{"compound": "Mn2(HPO3)F2", "space_group": "Pnma, orthorhombic", "method": "r2SCAN+U", "Mn a-axis RMS displacement at 298 K [Å]": 0.086, "root-mean-square displacement of manganese atoms along b at 298 K [Å]": 0.091, "rms displacement of Mn along c at 298 K [Å]": 0.092, "H a-axis RMS displacement at 298 K [Å]": 0.171, "root-mean-square displacement of hydrogen atoms along b at 298 K [Å]": 0.169, "rms displacement of H along c at 298 K [Å]": 0.136}
{"compound": "orthorhombic Bi2SiO5", "space_group": "Cmc2_1, orthorhombic", "method": "r²SCAN", "Bi a-axis RMS displacement at 298 K [Å]": 0.086, "root-mean-square displacement of bismuth atoms along b at 298 K [Å]": 0.086, "rms displacement of Bi along c at 298 K [Å]": 0.085, "Si a-axis RMS displacement at 298 K [Å]": 0.070, "root-mean-square displacement of silicon atoms along b at 298 K [Å]": 0.071, "rms displacement of Si along c at 298 K [Å]": 0.067}
{"compound": "hexagonal NiSe", "space_group": "P6_3/mmc, hexagonal", "method": "r²SCAN", "rms displacement of Ni along c at 298 K [Å]": 0.091, "rms vibrational amplitude of nickel in a direction perpendicular to c at 298 K [Å]": 0.088, "rms displacement of Se along c at 298 K [Å]": 0.089, "rms vibrational amplitude of selenium in a direction perpendicular to c at 298 K [Å]": 0.078}
{"compound": "CaMgNiF6", "space_group": "P-31c, trigonal", "method": "r2SCAN+U", "rms displacement of Ca along c at 298 K [Å]": 0.078, "rms vibrational amplitude of calcium in a direction perpendicular to c at 298 K [Å]": 0.089, "rms displacement of Mg along c at 298 K [Å]": 0.097, "rms vibrational amplitude of magnesium in a direction perpendicular to c at 298 K [Å]": 0.081, "rms displacement of Ni along c at 298 K [Å]": 0.092, "rms vibrational amplitude of nickel in a direction perpendicular to c at 298 K [Å]": 0.077}
{"compound": "BaLaTe4", "space_group": "C2/m, monoclinic", "method": "r2SCAN+rVV10", "Ba a-axis RMS displacement at 298 K [Å]": 0.115, "root-mean-square displacement of barium atoms along b at 298 K [Å]": 0.108, "rms displacement of Ba along c at 298 K [Å]": 0.124, "La a-axis RMS displacement at 298 K [Å]": 0.111, "root-mean-square displacement of lanthanum atoms along b at 298 K [Å]": 0.092, "rms displacement of La along c at 298 K [Å]": 0.117}
{"compound": "GdCuO2", "space_group": "P6_3/mmc, hexagonal", "method": "r²SCAN", "rms displacement of Gd along c at 298 K [Å]": 0.119, "rms vibrational amplitude of gadolinium in a direction perpendicular to c at 298 K [Å]": 0.069, "rms displacement of Cu along c at 298 K [Å]": 0.079, "rms vibrational amplitude of copper in a direction perpendicular to c at 298 K [Å]": 0.129, "rms displacement of O along c at 298 K [Å]": 0.083, "rms vibrational amplitude of oxygen in a direction perpendicular to c at 298 K [Å]": 0.094}
{"compound": "Cs2LiPO4", "space_group": "Cmc2_1, orthorhombic", "method": "r²SCAN", "Cs a-axis RMS displacement at 298 K [Å]": 0.114, "root-mean-square displacement of cesium atoms along b at 298 K [Å]": 0.140, "rms displacement of Cs along c at 298 K [Å]": 0.138, "Li a-axis RMS displacement at 298 K [Å]": 0.115, "root-mean-square displacement of lithium atoms along b at 298 K [Å]": 0.136, "rms displacement of Li along c at 298 K [Å]": 0.119}
{"compound": "Cd2Os(CN)6", "space_group": "P-31m, trigonal", "method": "r²SCAN", "rms displacement of Cd along c at 298 K [Å]": 0.112, "rms vibrational amplitude of cadmium in a direction perpendicular to c at 298 K [Å]": 0.101, "rms displacement of Os along c at 298 K [Å]": 0.077, "rms vibrational amplitude of osmium in a direction perpendicular to c at 298 K [Å]": 0.090, "rms displacement of C along c at 298 K [Å]": 0.099, "rms vibrational amplitude of carbon in a direction perpendicular to c at 298 K [Å]": 0.107}
{"compound": "Cs2KCoF6", "space_group": "Immm", "method": "r2SCAN+U", "Co a-axis RMS displacement at 298 K [Å]": 0.099, "root-mean-square displacement of cobalt atoms along b at 298 K [Å]": 0.096, "rms displacement of Co along c at 298 K [Å]": 0.094, "F a-axis RMS displacement at 298 K [Å]": 0.152, "root-mean-square displacement of fluorine atoms along b at 298 K [Å]": 0.152, "rms displacement of F along c at 298 K [Å]": 0.144}
{"compound": "Mg5CdS6", "space_group": "C2/m, monoclinic", "method": "r²SCAN", "S a-axis RMS displacement at 298 K [Å]": 0.084, "root-mean-square displacement of sulfur atoms along b at 298 K [Å]": 0.083, "rms displacement of S along c at 298 K [Å]": 0.084}
{"compound": "scheelite-type ErVO4", "method": "r²SCAN", "rms displacement of Er along c at 298 K [Å]": 0.062, "rms vibrational amplitude of erbium in a direction perpendicular to c at 298 K [Å]": 0.065, "rms displacement of V along c at 298 K [Å]": 0.069, "rms vibrational amplitude of vanadium in a direction perpendicular to c at 298 K [Å]": 0.058, "rms displacement of O along c at 298 K [Å]": 0.081, "rms vibrational amplitude of oxygen in a direction perpendicular to c at 298 K [Å]": 0.081}
{"compound": "GeVO4", "space_group": "Cmmm", "method": "r2SCAN+U", "Ge a-axis RMS displacement at 298 K [Å]": 0.051, "root-mean-square displacement of germanium atoms along b at 298 K [Å]": 0.059, "rms displacement of Ge along c at 298 K [Å]": 0.049, "V a-axis RMS displacement at 298 K [Å]": 0.054, "root-mean-square displacement of vanadium atoms along b at 298 K [Å]": 0.061, "rms displacement of V along c at 298 K [Å]": 0.053}
{"compound": "Cs2KRh(CN)6", "space_group": "P2_1/c, monoclinic", "method": "r²SCAN", "N a-axis RMS displacement at 298 K [Å]": 0.228, "root-mean-square displacement of nitrogen atoms along b at 298 K [Å]": 0.220, "rms displacement of N along c at 298 K [Å]": 0.245}
{"compound": "AgF3", "space_group": "Pnma, orthorhombic", "method": "r²SCAN", "Ag a-axis RMS displacement at 298 K [Å]": 0.085, "root-mean-square displacement of silver atoms along b at 298 K [Å]": 0.088, "rms displacement of Ag along c at 298 K [Å]": 0.087, "F a-axis RMS displacement at 298 K [Å]": 0.144, "root-mean-square displacement of fluorine atoms along b at 298 K [Å]": 0.142, "rms displacement of F along c at 298 K [Å]": 0.139}
{"compound": "Sr2Al2SiO7", "space_group": "P2_1, monoclinic", "method": "r²SCAN", "Si a-axis RMS displacement at 298 K [Å]": 0.066, "root-mean-square displacement of silicon atoms along b at 298 K [Å]": 0.065, "rms displacement of Si along c at 298 K [Å]": 0.065, "O a-axis RMS displacement at 298 K [Å]": 0.081, "root-mean-square displacement of oxygen atoms along b at 298 K [Å]": 0.088, "rms displacement of O along c at 298 K [Å]": 0.088}
{"compound": "Cs2UO2Se2", "space_group": "C2/m", "method": "r2SCAN+rVV10", "Cs a-axis RMS displacement at 298 K [Å]": 0.132, "root-mean-square displacement of cesium atoms along b at 298 K [Å]": 0.142, "rms displacement of Cs along c at 298 K [Å]": 0.143, "U a-axis RMS displacement at 298 K [Å]": 0.103, "root-mean-square displacement of uranium atoms along b at 298 K [Å]": 0.088, "rms displacement of U along c at 298 K [Å]": 0.110}
{"compound": "Th(AsO4)F", "space_group": "C2/m, monoclinic", "method": "r²SCAN", "Th a-axis RMS displacement at 298 K [Å]": 0.076, "root-mean-square displacement of thorium atoms along b at 298 K [Å]": 0.072, "rms displacement of Th along c at 298 K [Å]": 0.073, "As a-axis RMS displacement at 298 K [Å]": 0.076, "root-mean-square displacement of arsenic atoms along b at 298 K [Å]": 0.079, "rms displacement of As along c at 298 K [Å]": 0.068}
{"compound": "Cu(OH)F", "space_group": "P2_1/c, monoclinic", "method": "r2SCAN+rVV10", "Cu a-axis RMS displacement at 298 K [Å]": 0.100, "root-mean-square displacement of copper atoms along b at 298 K [Å]": 0.090, "rms displacement of Cu along c at 298 K [Å]": 0.086, "O a-axis RMS displacement at 298 K [Å]": 0.095, "root-mean-square displacement of oxygen atoms along b at 298 K [Å]": 0.096, "rms displacement of O along c at 298 K [Å]": 0.094}
{"compound": "Gd3NbO7", "space_group": "C222_1, orthorhombic", "method": "r²SCAN", "Gd a-axis RMS displacement at 298 K [Å]": 0.076, "root-mean-square displacement of gadolinium atoms along b at 298 K [Å]": 0.072, "rms displacement of Gd along c at 298 K [Å]": 0.067, "Nb a-axis RMS displacement at 298 K [Å]": 0.068, "root-mean-square displacement of niobium atoms along b at 298 K [Å]": 0.058, "rms displacement of Nb along c at 298 K [Å]": 0.065}
{"compound": "LaBS3", "space_group": "Pna2_1, orthorhombic", "method": "r²SCAN", "La a-axis RMS displacement at 298 K [Å]": 0.102, "root-mean-square displacement of lanthanum atoms along b at 298 K [Å]": 0.098, "rms displacement of La along c at 298 K [Å]": 0.089, "B a-axis RMS displacement at 298 K [Å]": 0.109, "root-mean-square displacement of boron atoms along b at 298 K [Å]": 0.097, "rms displacement of B along c at 298 K [Å]": 0.099}